When Be2H6Sr [C2/m, #12] is calculated with r2SCAN+SOC, the energy separation of the spin-split valence bands is 0.00 meV, the valence-band spin-splitting coefficient α is 0.00 eV Å, the spin-splitting energy ΔE (CB) is 0.00 meV and the conduction-band spin-splitting constant α is 0.00 eV Å.
We ran r2SCAN+SOC on Rb2KAt3 [P-3m1] and found that its energy separation of the spin-split valence bands is 0.00 meV, its valence-band spin-splitting coefficient α is 0.00 eV Å, its spin-splitting energy ΔE (CB) is 0.00 meV and its conduction-band spin-splitting constant α is 0.00 eV Å.
When N3S3F3 [R-3] is calculated with r2SCAN+SOC, the energy separation of the spin-split valence bands is 0.00 meV, the valence-band spin-splitting coefficient α is 0.00 eV Å, the spin-splitting energy ΔE (CB) is 0.00 meV and the conduction-band spin-splitting constant α is 0.00 eV Å.
We ran r2SCAN+SOC on BaHf2O6Sr [I-42m, #121] and found that its energy separation of the spin-split valence bands is 0.00 meV, its CB split-off energy is 0.27 eV, its spin-splitting energy ΔE (CB) is 0.00 meV and its conduction-band spin-splitting constant α is 0.06 eV Å.